According to an independent-particle absorption spectrum (r2SCAN, shifted to HSE06's gap), Sn$_{12}$PoS$_{23}$ [R3, #146] (gap: HSE06, wavelength: 589, thickness: 500) has a calculated height of the onset of absorption above the band gap of 0.15 eV, a refractive index at 589 nm of 3.14 and a birefringence at 589 nm of 0.066.

At the an independent-particle absorption spectrum (r2SCAN+rVV10, shifted to HSE06's gap) level, ordered Mg$_{0.5}$Cd$_{0.5}$Te [P$\bar{4}$m2, #115] shows a calculated height of the onset of absorption above the band gap of 0.04 eV, a birefringence at 589 nm of 0.008 and a refractive index at 589 nm of 2.69.

Measurements on BaCrO4 (Pnma) find a refractive index of 1.96 (hashemite, at 589 nm, orthorhombic). According to an independent-particle absorption spectrum (r2SCAN, shifted to HSE06's gap), BaCrO$_{4}$ [Pnma, #62] (gap: HSE06, wavelength: 589, thickness: 500) has a calculated height of the onset of absorption above the band gap of 0.02 eV, a refractive index at 589 nm of 2.09 and a birefringence at 589 nm of 0.044.

According to an independent-particle absorption spectrum (r2SCAN, shifted to HSE06's gap), Tl2TaNbO6 [R3] has a calculated height of the onset of absorption above the band gap of 0.92 eV, a birefringence at 589 nm of 0.034 and a refractive index at 589 nm of 2.04.

At the an independent-particle absorption spectrum (r2SCAN, shifted to HSE06's gap) level, HoTa3O9 [P21/m] (gap: HSE06, wavelength: 589, thickness: 500) (remark: 4f levels left out) shows a calculated height of the onset of absorption above the band gap of 0.16 eV, a refractive index at 589 nm of 2.18 and a birefringence at 589 nm of 0.084.